Simulation summary

CrSbSe (P2_13, cubic) / r2SCAN meta-GGA / 4p orbital population per Se atom (occupied states): 4.6 / mean energy of the filled selenium 4p states measured from the valence band edge: -3.42 eV
Y2Ni4ZnP3 (P-4m2, tetragonal) / r2SCAN meta-GGA / bulk modulus B: 153 GPa
Rb2Pd3Se4 (Fddd, orthorhombic), O-for-Se substitution (O_Se), growth conditions giving the lowest defect formation energy / r2SCAN+rVV10 with HSE06 band edges / formation energy at the VBM for charge state 0: 0.94 eV
sinoite (Si2N2O), vacancy–H defect pair (Vac_O–H_i) / r2SCAN meta-GGA (remark: v_O–H_i(+3) is lower with its parts further apart) / pairing energy for Vac_O^2+ + H_i^+ → (Vac_O-H_i)^3+ (energy released on pairing): -1.79 eV
HfRhNiZn (I-4m2) / HSE06 hybrid DFT / D(E) averaged from about 0.2 eV below to about 0.2 eV above E_F: 0.268 states/eV per atom / average electron speed at the Fermi level: 7.326 10⁵ m/s / shear modulus (VRH average): 65.98 GPa / Young's modulus E in the Hill approximation: 176.0 GPa / elastic stiffness coefficient c11: 219.4 GPa / elastic stiffness coefficient c12: 147.0 GPa
CaNbPd6 (P4/mmm, tetragonal) / r2SCAN meta-GGA / density of states at the Fermi level: 0.21 per eV per atom
Ba2BiInS5 (Cmc21) / vdW-DF-cx (remark: doubtful: it includes the strain energy of another functional's geometry) / formation enthalpy: -1.4 eV atom⁻¹
Y3SiS2 (P-3m1, trigonal) / r2SCAN meta-GGA / ρ × λ (worst axis): 24.6 ×10⁻¹⁶ Ω m²